{"formula": "CeAuSiH", "sg": "P-3m1", "xc": "DFT-r2SCAN", "(ρλ)_max (worst transport axis) [×10⁻¹⁶ Ω m²]": 41.4}
{"formula": "trigonal GaIn5Se6", "sg": "P3m1", "case": "neutral In vacancy (site 2 of 5), 36-atom supercell", "xc": "r2SCAN+D3(BJ)", "calculated energy separation between the highest filled and lowest empty states [eV]": 0.000}